## CsPb(BF$_{4}$)$_{3}$ (space group Cm)
r2SCAN results
Cs 5p orbital occupancy per atom: 6.0
band center ε_5p − E$_{VBM}$ of occupied Cs states: -4.02 eV
Pb 6s orbital occupancy per atom: 1.9
band center ε_6s − E$_{VBM}$ of occupied Pb states: -3.25 eV
Pb 6p orbital occupancy per atom: 0.6
band center ε_6p − E$_{VBM}$ of occupied Pb states: -2.96 eV

## NiSc$_{2}$SnO$_{6}$ (space group R3)
r2SCAN+U results
effective mass of electrons in the (001) plane: 0.58 m0
electron mass parallel to the c-axis: 0.51 m0

## Ni$_{7}$InSb$_{2}$ (space group I4/mmm)
r2SCAN results
abs(C$_{Q}$) for Sb: 102 MHz
frequency of the uppermost Sb NQR line: 30.7 MHz

## Sn$_{4}$SiTe$_{6}$ (space group Cc)
r2SCAN+rVV10 results
convex hull distance ΔE$_{hull}$: 125 meV atom⁻¹
cohesive energy: 3.18 eV per atom
crystal density: 5.32 g/cc
formation enthalpy with spin-orbit coupling: -0.107 eV per atom